Calculated properties

Crystal  Functional  Remark  EF − Ev at the interface [eV]
Zn on amorphous HfSiO4  r2SCAN with HSE06 band edges  a learned potential made the glass; doubtful  4.716